Q: What does r2SCAN+rVV10 give for Ce3Cs3PaSe8 (R-3m)?
A: The unit-cell volume (hexagonal axes) is 1654 Å³ and the number of formula units Z is 3.

Task: estimate the WC result for ordered Sn0.25Si0.75 (Pmma).
Answer: unit-cell volume (8 atoms) 186.6 Å³

Q: What does sX-LDA give for InSSbSeTe (Pm)?
A: The unit cell volume (10 atoms) is 295.8 Å³.

Task: estimate the Stillinger-Weber (force field) result for wurtzite ZnTe (P63mc).
Answer: unit cell volume (Z = 2) 113.5 Å³

Task: estimate the r2SCAN+rVV10 result for LiN3Na2Sn3 (P31m).
Answer: volume of the unit cell 151.1 Å³, number of atoms in the cell 9 and volume per atom 16.79 Å³

Task: estimate the r²SCAN result for Sr2MgCoO6 (Fm-3m).
Answer: unit cell volume 456.0 Å³ and number of atoms in the cell 40

Q: What does PET-MAD-S 1.6 (machine-learned potential) give for C2Ge2Ta3Ti (P3m1)?
A: The conventional cell volume is 110.8 Å³, the number of atoms in the cell is 8 and the volume per atom is 13.86 Å³.

Task: estimate the r²SCAN result for Mn3MoNbZr (P63mc).
Answer: unit cell volume (Z = 2) 190.2 Å³ and volume per atom 15.85 Å³

Task: estimate the MACE-MPA-0 (machine-learned potential) result for Al2O6SrTi (P4/mmm).
Answer: cell volume (Z = 1) 101.3 Å³

Q: What does PBEsol give for brizziite (sodium antimonate)?
A: The unit-cell volume (hexagonal axes, 30 atoms) is 394.9 Å³.

Q: What does r²SCAN give for Ca2Ni3P4 (P-4m2)?
A: The unit cell volume (9 atoms) is 137.7 Å³ and the volume per atom is 15.31 Å³.

Task: estimate the PBE+U result for La2Mn2SnO9 (C2/m).
Answer: unit-cell volume (56 atoms) 740.9 Å³

Task: estimate the r2SCAN+rVV10 result for C15 ZrMo2 (Fd-3m).
Answer: conventional cell volume (Z = 8) 436.4 Å³ and volume per atom 18.18 Å³

Task: estimate the bond-order (force field) result for Cd4TeSe3 (P-43m).
Answer: volume of the conventional unit cell (8 atoms) 232.6 Å³

Task: estimate the PET-MAD-S 1.6 (machine-learned potential) result for In6AlGaN8 (Pm).
Answer: cell volume V 228.5 Å³, number of atoms in the cell 16 and volume per atom 14.28 Å³

Task: estimate the r²SCAN result for B2 YCd (Pm-3m).
Answer: cell volume V (Z = 1) 52.18 Å³